Simulation summary

Q: What does PET-OMat-S (machine-learned potential) give for orthorhombic TaVN2 (Cmc2_1)?
A: The volume of the conventional unit cell (Z = 4) is 157.6 Å³.

Task: estimate the DFT (LDA) result for rhombohedral InAl3PSb3 (R3m).
Answer: volume of the conventional unit cell (hexagonal axes) 664.3 Å³ and number of atoms in the cell 24